First-principles data

[r2SCAN] B₂SeS₂ (I4₁md): B 2p PDOS per atom integrated over occupied states = 2.3, Se 4p PDOS per atom integrated over occupied states = 4.3, occupied Se 4p band centre relative to the VBM = -2.49 eV, S 3p PDOS per atom integrated over occupied states = 4.1, occupied S 3p band centre relative to the VBM = -4.63 eV
[r²SCAN+rVV10] ZnAl₂Te₄ (zinc aluminum telluride) (P4̄2m): ab-plane effective electron mass = 0.60 m0, c-axis electron effective mass = 0.31 m0
[r2SCAN] Zr₄ZnGa₃ (Pmm2): average QTAIM charge of Zr = 1.36 e, average QTAIM charge of Zn = -1.29 e, average QTAIM charge of Ga = -1.39 e
[r2SCAN] Y₃Pd₁₂Ga (P4/mmm): principal EFG component V_zz at the Ga site = -1.60 ×10²¹ V/m², Ga quadrupolar asymmetry parameter η_Q = 0.00, modulus of the gallium nuclear quadrupole coupling e²Qq/h = 6.60 MHz, highest pure quadrupole resonance frequency of gallium = 3.30 MHz
[r²SCAN+rVV10] TaNb2Te6 (Cm): shear modulus of elasticity = 26.3 GPa, Young's modulus E = 65.0 GPa, Poisson ratio (ν) = 0.23, volumetric mass density = 7.83 g/cm³, bulk modulus under hydrostatic loading = 36.9 GPa, universal elastic anisotropy index = 2.0
[r²SCAN+rVV10] Cs2Li2NpSe4 (C2/m): highest spin moment in any atom-centred sphere = 3.06 μB
[PBEsol] Ta₂Hf₂GeSi (P4mm): average volume per atom = 17.3 Å3/atom
[r²SCAN+rVV10] Cs2Ag2ThSe4 (C2/m), at 300 K: third- to second-order force ratio F_3/F_2 in percent at classical thermal displacements = 24, percentage of the inverse lifetime of heat-carrying phonons due to four-phonon collisions = 18, Wigner coherence term as a percentage of total κ_L = 9
[r2SCAN] K₃Cu₂RhCl₉ (P3̄m1): ΔH_f = -1.36 eV atom⁻¹
[r²SCAN and r²SCAN+rVV10] La₃PSe₆ (Cmc2₁): static relative permittivity = 13.5
[derived from AMSET without the carriers' screening of phonons (r²SCAN's bands fitted to HSE06's, with spin-orbit coupling), and from the phonons' Boltzmann equation (r²SCAN)] Tl2CuZnScTe4 (R3m), temperature: 600, bands: hse06, carriers: holes, doping: 19: p-type zT_max at 600 K with κ_lat extrapolated from 300 K = 0.63
[r²SCAN + spin-orbit coupling] YFeAl₅ (P4/mmm): MCA constant = -0.20 MJ/m³, magnetic anisotropy energy (MAE) = -0.15 meV per magnetic atom